KLu2NbO6 (C2/m) | SevenNet-l3i5 (machine-learned potential) | formation energy -3.02 eV/atom
Y3Zn4In2 (C2/m, No. 12) | r2SCAN | states at the Fermi level 0.54 per eV per atom
MnSc2HfS6 (R3, No. 146) | r2SCAN | vibrational free energy (50 K) 38 meV/atom | vibrational free energy (100 K) 35 meV/atom | vibrational free energy (200 K) 20 meV/atom | vibrational free energy (298 K) -6 meV/atom | vibrational free energy (600 K) -125 meV/atom | vibrational free energy (1000 K) -343 meV/atom
CoPtGa2O6 (P-1, No. 2) | r2SCAN+U | largest atomic moment 2.60 μB | magnetisation 0.00 T | lead of parallel spins over the best other order -1 meV per magnetic atom
amorphous ZrO2, Cl on O's site | HSE06 (remark: this method missed its lab check; a learned potential made the glass; only 2 of 6 sites gave a value) | standard deviation over sites of the vertical level above valence band (charge 0 to +1) 0.06 eV
GaO (P41212), (110) surface, ending in O over GaO, from the bulk band edges | HSE06 | surface ionization energy 6.50 eV
AcBi3S6 (P21/m), Ac on Bi's site, site 2e at 0.81 0.25 0.52 | DD-RSH-CAM (remark: further charges may be stable) | transition level above valence band (+2/0) 0.23 eV | transition level below conduction band (+2/0) 1.86 eV
RbNaCdTe2 (I-4m2) | EV93 | electron effective mass 0.21 m_e
cubic CeO2 (111) covered by orthorhombic Pd3Te2 (110) | r2SCAN+rVV10 | shortest distance across 2.21 Å | interface dipole 0.425 eV
rock-salt MgS (Fm-3m, No. 225) | r2SCAN | static dielectric constant 14.5 [expt.: static permittivity = 11 (rock salt)]
GaAlS3 (Cc, No. 9) | r2SCAN | elastic constant (C46) -2.3 GPa
VNiZn (I4mm, No. 107) | r2SCAN | mean Bader charge (V) 0.75 e | mean Bader charge (Ni) -0.56 e | mean Bader charge (Zn) -0.18 e